{"compound": "LuCuNI", "space_group": "P3m1, no. 156", "method": "PBE", "unit cell volume (Z = 1) [Å³]": 82.18}
{"compound": "CdSn2ZnO4", "space_group": "I4mm, no. 107", "method": "PBE+D3(BJ)", "unit cell volume (16 atoms) [Å³]": 272.3, "volume per atom [Å³]": 17.02}
{"compound": "Li4Zr2Se3S3", "space_group": "Cm, no. 8", "method": "r2SCAN", "unit cell volume [Å³]": 531.8, "number of formula units Z": 2, "volume per atom [Å³]": 22.16}
{"compound": "K2NiBr4", "space_group": "I4/mmm, no. 139", "method": "r2SCAN+rVV10", "unit cell volume [Å³]": 409.8, "number of atoms in the cell": 14}
{"compound": "BeZnSi2Sb2P2", "space_group": "C2, no. 5", "method": "BLYP", "unit cell volume (16 atoms) [Å³]": 371.3, "volume per atom [Å³]": 23.20}
{"compound": "Li2Co3Mn5Se10", "space_group": "C222, no. 21", "method": "r2SCAN", "unit cell volume (40 atoms) [Å³]": 923.2}
{"compound": "Ga", "space_group": "R-3m, no. 166", "method": "PET-MAD-S 1.6 (machine-learned potential)", "unit cell volume (hexagonal axes, 36 atoms) [Å³]": 772.7}
{"compound": "Sc4GeO8", "space_group": "C2/m, no. 12", "method": "SevenNet-l3i5 (machine-learned potential)", "unit cell volume [Å³]": 321.6, "number of formula units Z": 2}
{"compound": "smithsonite (ZnCO3)", "method": "r2SCAN+rVV10", "unit cell volume (hexagonal axes, 30 atoms) [Å³]": 276.9, "volume per atom [Å³]": 9.230}
{"compound": "skutterudite IrSb3", "method": "revTPSS", "unit cell volume (32 atoms) [Å³]": 798.3, "volume per atom [Å³]": 24.95}
{"compound": "monoclinic ZrO2", "space_group": "P21/c, no. 14", "method": "r2SCAN", "unit cell volume [Å³]": 141.7, "number of atoms in the cell": 12}
{"compound": "Ga4NPAs2", "space_group": "Pmm2, no. 25", "method": "PET-OMAD-S (machine-learned potential)", "unit cell volume [Å³]": 149.8, "number of formula units Z": 1}
{"compound": "GeSi3", "space_group": "Pmma, no. 51", "method": "r2SCAN", "unit cell volume (8 atoms) [Å³]": 166.0, "volume per atom [Å³]": 20.75}
{"compound": "CaMgAu4", "space_group": "F-43m, no. 216", "method": "r2SCAN", "unit cell volume [Å³]": 483.4, "number of formula units Z": 4, "volume per atom [Å³]": 20.14}
{"compound": "Co2Pt2GeSi3", "space_group": "Pm, no. 6", "method": "MACE-MPA-0 (machine-learned potential)", "unit cell volume [Å³]": 110.7, "number of formula units Z": 1}
{"compound": "Sb2AlP2As", "space_group": "I-4m2, no. 119", "method": "PBE", "unit cell volume (12 atoms) [Å³]": 327.6, "volume per atom [Å³]": 27.30}